DFT results

Task: estimate the r²SCAN result for rubidium difluoroiodate (RbIO₂F₂) [Pca2₁].
Answer: C11 34.9 GPa, C12 17.4 GPa, C13 9.3 GPa, C22 31.1 GPa, C23 21.0 GPa and C33 34.8 GPa

Task: estimate the HSEsol result for MnNi₇ [Fm3̄m] (at 16 GPa).
Answer: theoretical electronic band gap 0.0 eV

Task: estimate the HSE result for RbBaCl₃ [R3̄] (on the lattice of RbPbCl3).
Answer: theoretical smallest valence-to-conduction band gap at the same k-point 6.746 eV and direction-averaged hole mass m_h (harmonic mean) 4.059 m_e

Task: estimate the r2SCAN+U and PBEsol+U result for Sr₄Fe₄O₁₁ [Cmmm].
Answer: largest ω_LO among the polar modes 701 cm-1

Task: estimate the DD-RSH-CAM with spin-orbit coupling result for AgGa5S8 [P-42m].
Answer: theoretical DD-RSH-CAM E_g(min. direct) − E_g(fundamental) 0.27 eV

Q: What does r2SCAN+U give for K₂MgPuCl₆ [P2₁/c]?
A: The volume per atom is 28 Å^3/atom.

Q: What does r2SCAN+rVV10 give for ZnAl₂GeN₄ [I4̄2m]?
A: The net spin moment is 0.0 μ_B/atom.

Task: estimate the r2SCAN+rVV10 result for C18H20CdN6O8 [P-1].
Answer: nearest-neighbour bond length d(O–H) 0.98 Å, nearest-neighbour bond length d(C–H) 1.08 Å, nearest-neighbour bond length d(C–O) 1.26 Å, nearest-neighbour bond length d(C–N) 1.31 Å, C–C nearest-neighbor distance 1.38 Å and nearest-neighbour bond length d(Cd–O) 2.32 Å

Q: What does HSE06+SOC give for hole carriers in MgSc₂HfN₄ [P2/m]?
A: The peak τ-scaled power factor σS²/τ at 300 K under the constraint abs(S) ≥ 100 μV K⁻¹ is 8.1 ×10¹⁰ W/(m K² s).

Q: What does HSE give for a CaRh₂GeP(100) slab [I4mm] (8.0 Å film) (remark: doubtful: it includes the strain energy of another functional's geometry)?
A: The γ_surf is 1.4 J/m^2.

Q: What does r2SCAN+U+rVV10 give for CuFeCl4 [P-42c]?
A: The net spin moment is 0.0 μ_B/atom.

Task: estimate the r²SCAN result for Y₆GaSn₂ [P6̄2m].
Answer: volume per atom 28 Å^3/atom

Task: estimate the GGA-PBEsol result for Sr₂Ag₃In [Cm] (at 2 GPa).
Answer: volume per atom 25 Å^3/atom

Q: What does r2SCAN+rVV10 give for C₁₂H₁₄BrNO₂ [P2₁]?
A: The principal EFG component V_zz at the N site is -14.8 ×10²¹ V/m², the quadrupole asymmetry parameter for nitrogen is 0.60, the size of the N NMR quadrupolar coupling C_Q is 7.34 MHz, the highest pure quadrupole resonance frequency of nitrogen is 6.60 MHz, the principal EFG component V_zz at the Br site is 74.0 ×10²¹ V/m² and the quadrupole asymmetry parameter for bromine is 0.07.

Task: estimate the r2SCAN+rVV10 result for LiMgScBr6 [P-31c].
Answer: avg. Bader vol. (Li) 4.1 Å^3, avg. Bader vol. (Mg) 5.8 Å^3, avg. Bader vol. (Sc) 10.3 Å^3 and avg. Bader vol. (Br) 36.0 Å^3

Task: estimate the r²SCAN result for CdTh(AsO₄)₂ [I4̄m2].
Answer: mean Bader effective charge Q_B of Cd 1.48 e, mean Bader effective charge Q_B of Th 2.92 e, mean Bader effective charge Q_B of As 2.84 e and mean Bader effective charge Q_B of O -1.26 e

Task: estimate the r2SCAN+SOC result for CuTaF₆ [C2/m].
Answer: valence-band spin splitting Δ_v 0.00 meV, valence-band spin-splitting coefficient α 0.00 eV Å, spin-orbit-induced spin splitting in the conduction band 0.00 meV and spin-splitting coefficient α_CB 0.00 eV Å

Q: What does r2SCANh give for Cu₃SiO₄ [C2]?
A: The largest local moment is 0.56 Bohr magnetons, the saturation magnetization is 0.00 T and the ferromagnetic stabilization energy relative to the lowest competing magnetic order is -10 meV per magnetic atom.

Q: What does r2SCAN+U give for CoMnAsO6 [C2/c]?
A: The avg. Bader vol. (Co) is 8.0 Å^3, the avg. Bader vol. (Mn) is 6.5 Å^3, the avg. Bader vol. (As) is 5.7 Å^3 and the avg. Bader vol. (O) is 10.9 Å^3.

Task: estimate the r2SCAN+U result for wolframite-type NiMoO4 [P2/c] (at 300 K).
Answer: phonon frequency below which 50% of the heat is carried 86 cm-1 and phonon frequency below which 90% of the heat is carried 217 cm-1

Task: estimate the r2SCAN+rVV10 result for C4H16N2O10 [P-1].
Answer: electron band mass 3.30 m_e

Q: What does r²SCAN give for Li₂CaAg₄ [I4/mmm]?
A: The electrical resistivity at 300 K is 8 uOhm cm.

Q: What does GGA-PBEsol give for VIrGe [P-42m]?
A: The second-order elastic constant C33 is 256.9 GPa, the second-order elastic constant C44 is 72.41 GPa, the Poisson's ratio (Hill) is 0.349, the longitudinal sound speed in the polycrystalline material is 5.129 km s⁻¹, the speed of sound (shear waves, polycrystal) is 2.467 km s⁻¹ and the Debye temperature Θ_D from the average sound velocity is 325.7 K.

Task: estimate the r2SCAN+rVV10 result for CaNi [R3̄m].
Answer: avg. Bader vol. (Ca) 25.0 Å^3 and avg. Bader vol. (Ni) 23.7 Å^3

Task: estimate the r2SCAN+rVV10 with HSE06 band edges result for Bi₂O₃ (010) [P2₁/c] contacted by Y₃Ge₅ (010) [Fdd2] (remark: this method failed a lab check: a barrier's change between two metals on one substrate).
Answer: Schottky barrier height for electrons 0.821 eV and Schottky barrier height for holes 2.24 eV

Task: estimate the optPBE-vdW result for Ti₂GaSn [I4̄m2].
Answer: wavenumber of the lowest-lying optical phonon at the Brillouin zone centre (negative if imaginary) 121.1 cm-1

Q: What does r²SCAN give for CaGa₂As₂O₇ [R32]?
A: The Pugh's ratio B/G is 2.90, the compressional wave velocity is 5.06 km s⁻¹, the S-wave velocity V_S is 2.46 km s⁻¹, the Debye velocity is 2.76 km s⁻¹, the Debye temperature is 332 K and the minimum lattice thermal conductivity κ_min is 0.91 W m⁻¹ K⁻¹.

Task: estimate the HSE06 with r2SCAN's spin-orbit shift result for 1L-BiITe/1L-PbFI.
Answer: theoretical E_g(bottom layer) 2.77 eV and theoretical E_g(top layer) 1.17 eV

Task: estimate the r²SCAN result for La₂MgAl₃ [P6₃/mmc].
Answer: real permittivity ε′ at 633 nm -1.2 and absorptive part ε_2 of the complex permittivity for 633 nm light 29

Task: estimate the r2SCAN+D3(BJ) result for a neutral H interstitial in Zr2Sn3Se10 [C2/m] (30-atom cell).
Answer: theoretical largest gap near E_F 0.626 eV and theoretical energy gap between occupied and unoccupied states 0.000 eV

Task: estimate the r2SCAN+rVV10 result for BaIn₂Se₂S₂ [Cccm].
Answer: electron band mass 0.30 m_e

Q: What does r²SCAN give for Y₂ScP₃ [I4/mmm]?
A: The unscreened plasma energy of the conduction electrons is 1.98 eV, the energy of the lowest-lying plasmon is 16.68 eV, the total solar absorptance of an opaque surface is 62 %, the visible light transmittance of a 10 nm film is 37 %, the width of the hyperbolic frequency range is 0.00 eV and the mean imaginary part of the interband dielectric function from 800 to 2500 nm is 7.0.